formula; symmetry; case; method; remark; m_e* [m0]
TiIn₂F₆; C2/m; -; r²SCAN; -; 1.89
VO₃H; P2₁/m; -; r²SCAN+rVV10; -; 3.20
TiHfCa₃O₇; I4mm; at a pressure of 12 GPa; r²SCAN; -; 0.66
PtP₂O₆; Pmna; -; r²SCAN; -; 4.50
C₄H₁₄I₆N₂Pb; P2₁/c; -; r²SCAN+rVV10; -; 0.49
RbPb3Br7; C2/m; -; r²SCAN+rVV10; -; 0.43
CoSr₃C₃P₂N; Pm; -; PBEsol; -; 1.80
C15H9NO2; P-1; -; r²SCAN+rVV10; -; 7.00
NaAg3Br4; I-42m; -; r²SCAN+rVV10; -; 0.31
Mn₃Si₃O₁₀; C2/c; -; r²SCAN+U; -; 10.00
Cd3PCl3; Pnma; -; r²SCAN+rVV10; -; 0.26
pyrochlore bismuth tin oxide; -; -1% (110) biaxial strain; HLE16; doubtful; 2.11
CuYNa₂F₈; P1̄; -; r²SCAN; -; 19.00
CrTlNaO₄; P2₁/m; -; r²SCAN; -; 4.90
α-titanium nitride bromide; Pmmn; -; r²SCAN+rVV10; -; 0.42
BiMg₆Ca₃Sb₂As₃; P31m; -; TPSS; -; 0.34
dirubidium trisulfide; Cmc2₁; -; r²SCAN+rVV10; -; 0.63
YSbF₈; P2₁/m; -; r²SCAN; -; 0.95
C₁₉H₂₄N₄O₃; P1; -; r²SCAN+rVV10; -; 3.00
PTeSe₃; P2₁/c; -; r²SCAN+rVV10; -; 1.00
C₈H₂₄Ge₂InP; P1̄; -; r²SCAN+rVV10; -; 0.53
FrLi₅B₂O₆; C2/c; -; r²SCAN; -; 0.51
Sr3Ta2O8; R-3m; -; r²SCAN; -; 0.45
MoGd₂Ra₃O₉; P3̄m1; -; r²SCAN; -; 1.20
Zn₂MgCaSe₄; Imm2; -; r²SCAN; -; 0.19
Mg2MnI6; P-31m; -; r²SCAN+U+rVV10; -; 1.30
Bi₂Ba₃Na₃As; P6̄2m; -; r²SCAN+rVV10; -; 0.19
Cs3Ca2I7; I4/mmm; -; r²SCAN+rVV10; -; 0.62
CsAgPtF6; P312; -; r²SCAN; doubtful; 3.64
NaBaCoH6; F-43m; +1.12% shear strain between [110] and [001]; r²SCAN; doubtful; 0.99
Ag2HgTcF8; P2/m; -; r²SCAN; -; 0.69
ZnCd₂MgTe₄; I4̄; -; PBEsol; -; 0.10